Computed values

With r2SCAN+rVV10, we obtain for C11H9FN2O2 (space group P-1) an E_hull of 248 meV atom⁻¹, a cohesive energy per atom of 5.15 eV atom⁻¹ and a calculated density of 1.58 g/cm3.
With r2SCAN+rVV10, we obtain for CsKGeSe2S (space group C2/m) an E_hull of 5 meV atom⁻¹, a cohesive energy per atom of 3.44 eV atom⁻¹ and a calculated density of 3.67 g/cm3.
With DFT-r2SCAN, we obtain for Cs2Ac2PuO6 (space group C2/m) an E_hull of 50 meV atom⁻¹, a cohesive energy per atom of 5.53 eV atom⁻¹, a calculated density of 6.82 g/cm3 and a ΔH_f (incl. SOC) of -2.929 eV atom⁻¹.
Calculations on SrAt2·2H2O (space group C2/c) with DFT-r2SCAN yield an E_hull of 0.0 meV atom⁻¹, a calculated density of 5.43 g/cm3 and a ΔH_f (incl. SOC) of -1.237 eV atom⁻¹.
With r2SCAN+U, we obtain for YBiNi2O6 (space group R3) an E_hull of 28 meV atom⁻¹, a calculated density of 7.10 g/cm3 and a ΔH_f (incl. SOC) of -1.803 eV atom⁻¹.
Calculations on Cs3KAg2H6 (space group P-3m1) with r2SCAN+rVV10 yield an E_hull of 21 meV atom⁻¹, a cohesive energy per atom of 2.15 eV atom⁻¹ and a calculated density of 3.75 g/cm3.
With r2SCAN+U, we obtain for ZnPuO4 (space group Pnc2) an E_hull of 129 meV atom⁻¹ and a calculated density of 8.08 g/cm3.
Calculations on LiSrP (space group P63/mmc) with DFT-r2SCAN yield an E_hull of 0.0 meV atom⁻¹, a cohesive energy per atom of 3.41 eV atom⁻¹ and a calculated density of 3.13 g/cm3.